Calculated properties

crystal  space group  method  remark  result
tetragonal Sr3Zn  P4/mmm, no. 123  r2SCAN  -  conventional cell volume 167.4 Å³; number of formula units Z 1
monoclinic ZrPd4Pt4  Cm, no. 8  PET-OMat-S (machine-learned potential)  -  conventional cell volume (18 atoms) 285.8 Å³
Y2HgZrO6  P21/c  PBE  -  conventional cell volume 304.8 Å³; number of atoms in the cell 20; volume per atom 15.24 Å³
tetragonal Mg2TeSe  P4/mmm, no. 123  PBEsol  -  conventional cell volume 92.48 Å³; number of formula units Z 1
monoclinic Sn7C  Pm, no. 6  LDA  -  conventional cell volume 221.6 Å³; number of formula units Z 1
hexagonal PrMgTl  P-62m, no. 189  r2SCAN  -  conventional cell volume 248.1 Å³; number of atoms in the cell 9
Mg2ZnHg3Se3Te3  Cm  PET-MAD-S 1.6 (machine-learned potential)  -  conventional cell volume 728.3 Å³; number of formula units Z 2
tetragonal Ba4Sn3VO12  I4/mmm, no. 139  r2SCAN+U  -  conventional cell volume (Z = 2) 547.2 Å³
orthorhombic dibarium stannate (Ba2SnO4)  Fddd, no. 70  AM05  -  conventional cell volume (56 atoms) 1141 Å³
TiSn6O8  F-43m  r2SCAN+rVV10  -  conventional cell volume 1181 Å³; number of formula units Z 4
orthorhombic Mg2Sc2Ni  Fmmm, no. 69  r2SCAN  doubtful: the k-mesh, or the interpolation on it, may be too coarse  conventional cell volume 405.4 Å³; number of atoms in the cell 20; volume per atom 20.27 Å³
cubic ordered Cd0.25Mg0.75Se  P-43m, no. 215  PBE  -  conventional cell volume 220.7 Å³; number of atoms in the cell 8